We ran r²SCAN on thortveitite-type magnesium diarsenate and found that its D_calc is 3.97 g/cm3, its energy above the lowest-energy combination of other phases is -3 meV per atom and its cohesive energy is 4.69 eV per atom. Measurements on it find a density of 4.004 g/cm³ (thortveitite type, X-ray density). We ran r²SCAN+U+rVV10 shifted to the HSE06 gap on Mo3SCl7 [Cm] and found that its photon energy hν at the 1 per micron onset of direct absorption is 2.99 eV, its calculated excess of the optical onset over the energy gap is 0.10 eV, its photon energy hν at the 10 per micron onset of direct absorption is 3.63 eV, its coefficient of direct absorption for 589 nm light is 0.00 per μm and its photovoltaic efficiency limit of a 0.5 μm film from direct optical transitions is 4.5 %.